Simulation summary

Formula & Space group & Theory & Valence-band separation E$_{v1}$ − E$_{v2}$ [eV] \\
\hline
AgAl$_2$NaTe$_4$ & I$\bar{4}$, no. 82 & r2SCAN+rVV10 & 0.21 \\
Y2HfO5 & Pnma & r2SCAN meta-GGA & 0.00 \\
O$_8$PbPtS$_2$ & C2/m, no. 12 & r2SCAN meta-GGA & 0.23 \\
Bi2Cu2Al2S3Cl8 & P63/m & r2SCAN+rVV10 & 0.00 \\
PrRbTe$_4$ & P4/nbm, no. 125 & r2SCAN+rVV10 & 0.69 \\
titanite-type AlCaFO$_4$Si & - & r2SCAN meta-GGA & 0.16 \\
AlCa$_3$N$_3$ & Cmcm, no. 63 & r2SCAN meta-GGA & 0.20 \\
RbSSeTm & R3m, no. 160 & r2SCAN+rVV10 & 0.00 \\
CdPRb & P$\bar{6}$m2, no. 187 & r2SCAN+rVV10 & 0.00 \\
LiRuSiV & F$\bar{4}$3m, no. 216 & r2SCAN meta-GGA & 0.00 \\
MgNa$_2$Te$_2$ & Ibam, no. 72 & r2SCAN+rVV10 & 0.08 \\
Br$_6$CsMgTl & P312, no. 149 & r2SCAN+rVV10 & 0.00 \\
Cl$_6$ISb & P$\bar{1}$, no. 2 & r2SCAN+rVV10 & 0.01 \\
Bi$_2$Cs$_2$LiY & Ibam, no. 72 & r2SCAN+rVV10 & 0.47 \\
C$_{12}$H$_{10}$Hg & P2$_1$/c, no. 14 & r2SCAN+rVV10 & 0.00 \\
CsPbScI6 & P312 & r2SCAN+rVV10 & 0.26 \\
Ca$_2$HgS$_6$U & R3, no. 146 & r2SCAN+rVV10 & 0.00 \\
Na2Mg5(PO4)4 & P-1 & r2SCAN meta-GGA & 0.10 \\
BiCsO$_8$Se$_2$ & R$\bar{3}$, no. 148 & r2SCAN meta-GGA & 0.48 \\
Ba$_2$Lu$_2$O$_5$ & P4/mmm, no. 123 & r2SCAN meta-GGA & 0.00 \\
As$_2$CsKPb$_2$ & P3m1, no. 156 & r2SCAN+rVV10 & 0.58 \\
Al$_2$BaTe$_4$ & P4/nbm, no. 125 & r2SCAN+rVV10 & 0.00 \\
F$_6$GeLiRb & P312, no. 149 & r2SCAN meta-GGA & 0.00 \\
AsMgNa & P4/nmm, no. 129 & r2SCAN meta-GGA & 0.00 \\